compound  space group  method  remark  result
Na3TaF8  C2/c  PET-OMat-S+D3(BJ) (machine-learned potential)  -  unit cell volume (Z = 4) 599.2 Å³
CsSiBr$_3$  P2$_1$/m  r2SCAN+rVV10  -  unit cell volume 362.0 Å³; number of atoms in the cell 10
α-AlF3  R-3c  PET-MAD-S 1.6+D3(BJ) (machine-learned potential)  -  unit cell volume (hexagonal axes) 251.9 Å³; number of atoms in the cell 24
CaPtP  Pmc21  PET-OMat-S (machine-learned potential)  -  unit cell volume (Z = 4) 240.7 Å³
CaYPt$_2$  C2  HSE06  -  unit cell volume (Z = 2) 180.3 Å³; volume per atom 22.54 Å³
orthorhombic FeSi$_2$  -  vdW-DF-cx  -  unit cell volume 589.9 Å³; number of formula units Z 16
Hf$_3$S$_2$Se$_2$Te$_2$  C2  PET-MAD-S 1.6+D3(BJ) (machine-learned potential)  -  unit cell volume (Z = 2) 475.6 Å³
Na$_4$SO$_5$  I4  MACE-MPA-0 (machine-learned potential)  -  unit cell volume 250.1 Å³; number of formula units Z 2
Sr$_3$MgTa$_2$O$_9$  P$\bar{3}$m1  r²SCAN  -  unit cell volume (15 atoms) 192.6 Å³; volume per atom 12.84 Å³
KSnSb  P6$_3$mc  r2SCAN+rVV10  -  unit cell volume 215.6 Å³; number of formula units Z 2
rutile CrO2  P42/mnm  r²SCAN  -  unit cell volume 56.46 Å³; number of atoms in the cell 6
α′-Ag3In  Pm-3m  PBE  -  unit cell volume 76.05 Å³; number of atoms in the cell 4
Ba$_2$Au$_7$Pb$_{12}$  P$\bar{3}$  r²SCAN  -  unit cell volume 589.1 Å³; number of formula units Z 1
RbKGeSe$_2$S  C2/m  r2SCAN+rVV10  -  unit cell volume (24 atoms) 738.7 Å³
CaAlTaO5  C2/c  HSE06  -  unit cell volume 405.1 Å³; number of atoms in the cell 32
CsSn  P4$_2$/nmc  r²SCAN  -  unit cell volume (Z = 8) 790.2 Å³; volume per atom 49.39 Å³
Mn2PtNi3  P2/m  PBEsol  doubtful: it relaxed to a cell whose proportions differ from the given one's by over 8%  unit cell volume 71.74 Å³; number of formula units Z 1
Au$_5$Sn$_2$Ge$_2$  C2/m  r²SCAN  -  unit cell volume 393.5 Å³; number of atoms in the cell 18; volume per atom 21.86 Å³
willemite-II Si$_3$N$_4$  -  PET-OMAD-S (machine-learned potential)  -  unit cell volume 269.4 Å³; number of formula units Z 4
Zr$_2$SiN$_4$  Fd$\bar{3}$m  r²SCAN  -  unit cell volume (56 atoms) 660.8 Å³
orthorhombic CaTiO$_3$  Pnma  PBE0  -  unit cell volume 221.4 Å³; number of formula units Z 4
Ba$_3$S$_2$F$_2$  R$\bar{3}$m  r2SCAN+rVV10  -  unit cell volume (hexagonal axes, Z = 3) 565.1 Å³
Ba2PdH4  I4/mmm  r²SCAN  -  unit cell volume (Z = 2) 231.4 Å³
HfTi$_2$Pt$_4$Sb$_4$  I$\bar{4}$2m  r²SCAN  -  unit cell volume (Z = 2) 482.0 Å³